Computed values

| Compound | Space group | System | Theory | Result |
|---|---|---|---|---|
| LuRhO3 | Pnma | - | r2SCAN meta-GGA | electrons per atom (filled shells, Lu 5d) 1.2; band centre from the valence band top (filled shells, Lu 5d) -4.62 eV; electrons per atom (filled shells, Lu 4f) 14; band centre from the valence band top (filled shells, Lu 4f) -3.24 eV; electrons per atom (filled shells, Rh 4d) 7.3; band centre from the valence band top (filled shells, Rh 4d) -2.64 eV |
| calcium platinum rhodium germanide (Ca3Pt2Rh2Ge4) | #12 | Sn atom occupying a Ge lattice site (3-fold site), 1 in every 12 substituted | AM05 | density of states within about 0.4 eV of the Fermi level 0.408 states/eV per atom |
| La2S2Te | #160 | - | rev-vdW-DF2 | bulk modulus 30 GPa |
| silver zinc iodide (Ag2ZnI4) | #31 | - | r2SCAN+rVV10 | elastic constant (C11) 21.1 GPa; elastic constant (C12) 15.7 GPa; elastic constant (C13) 12.2 GPa; elastic constant (C22) 30.6 GPa; elastic constant (C23) 14.4 GPa; elastic constant (C33) 37.8 GPa |